DFT results

DFT-r2SCAN predicts that orthorhombic InAl₃N₄ (space group Pmmm, orthorhombic) has a unit cell volume of 75.64 Å³, a number of formula units Z of 1 and a volume per atom of 9.455 Å³.
PBE+U predicts that cubic Cu₄EuP₁₂ (space group Im3̄, cubic) has a unit-cell volume (34 atoms) of 551.1 Å³.